First-principles data

| Compound | Case | Method | Remark | Et − EV, vertical transition 0 → +1 [eV] | Vertical CTL (0 → +1) depth from the CBM [eV] | Et − EV, vertical transition 0 → -1 [eV] | Vertical CTL (0 → -1) depth from the CBM [eV] | Et − EV, vertical transition -1 → 0 [eV] | Vertical CTL (-1 → 0) depth from the CBM [eV] |
|---|---|---|---|---|---|---|---|---|---|
| melt-quenched amorphous ZrO2 | osmium substitutional on zirconium (Os_Zr), avg. over sites | HSE06 | this method missed its lab check; a learned potential made the glass | 1.65 | 3.55 | 4.26 | 0.94 | 2.24 | 2.97 |